DFT results

formula  symmetry  functional  result
Mg2SnGeP4  I-4  r²SCAN  elastic modulus c<sub>16</sub> 0.5 GPa
LaAuBi<sub>2</sub>  P4/nmm  r2SCAN+rVV10  elastic modulus c<sub>11</sub> 99.4 GPa; elastic modulus c<sub>12</sub> 44.7 GPa; elastic modulus c<sub>13</sub> 57.4 GPa; elastic modulus c<sub>33</sub> 79.6 GPa; elastic modulus c<sub>44</sub> 25.9 GPa; elastic modulus c<sub>66</sub> 33.4 GPa
Mn<sub>2</sub>Pd<sub>6</sub>Sb  C2/m  r²SCAN  elastic modulus c<sub>11</sub> 204 GPa; elastic modulus c<sub>12</sub> 127 GPa; elastic modulus c<sub>13</sub> 108 GPa; elastic modulus c<sub>22</sub> 185 GPa; elastic modulus c<sub>23</sub> 119 GPa; elastic modulus c<sub>33</sub> 223 GPa
Sr<sub>2</sub>InIrO<sub>6</sub> double perovskite  -  r²SCAN  elastic modulus c<sub>44</sub> 64.7 GPa; elastic modulus c<sub>55</sub> 64.9 GPa; elastic modulus c<sub>66</sub> 72.2 GPa; elastic modulus c<sub>15</sub> -7.0 GPa; elastic modulus c<sub>25</sub> 2.6 GPa; elastic modulus c<sub>35</sub> 3.1 GPa
Sr<sub>2</sub>CuP<sub>2</sub>  C2/m  r²SCAN  elastic modulus c<sub>46</sub> -1.2 GPa
Zr<sub>3</sub>Mn<sub>2</sub>Ga<sub>6</sub>  Pmmn  r²SCAN  elastic modulus c<sub>11</sub> 192 GPa; elastic modulus c<sub>12</sub> 44.8 GPa; elastic modulus c<sub>13</sub> 53.0 GPa; elastic modulus c<sub>22</sub> 200 GPa; elastic modulus c<sub>23</sub> 63.3 GPa; elastic modulus c<sub>33</sub> 217 GPa
Cu7V6O19  P-1  r2SCAN+U  elastic modulus c<sub>44</sub> 44.3 GPa; elastic modulus c<sub>55</sub> 43.6 GPa; elastic modulus c<sub>66</sub> 34.3 GPa; elastic modulus c<sub>14</sub> -5.6 GPa; elastic modulus c<sub>15</sub> -6.0 GPa; elastic modulus c<sub>16</sub> -8.5 GPa
MnSbSe<sub>4</sub>  C2/m  r2SCAN+rVV10  elastic modulus c<sub>44</sub> 39.4 GPa; elastic modulus c<sub>55</sub> 12.9 GPa; elastic modulus c<sub>66</sub> 8.6 GPa; elastic modulus c<sub>15</sub> -1.0 GPa; elastic modulus c<sub>25</sub> -0.2 GPa; elastic modulus c<sub>35</sub> -13.3 GPa